| formula | symmetry | system | functional | result |
|---|---|---|---|---|
| CaBi2Se4 | R-3m | (0001) surface | the study of adsorption in HSE06+D4 (starting from r2SCAN's structures) | E$_{ads}$(O) from HSE06+D4 2.43 eV; E$_{ads}$(S) from HSE06+D4 1.00 eV; ΔE_O* − ΔE_S* at the HSE06-D4 level 1.429 eV |
| CoV$_{3}$Hf$_{2}$ | R$\bar{3}$m | (02$\bar{2}$1) surface plane | the study of adsorption in HSE06+D4 (starting from r2SCAN's structures) | E$_{ads}$(O) from HSE06+D4 -3.55 eV |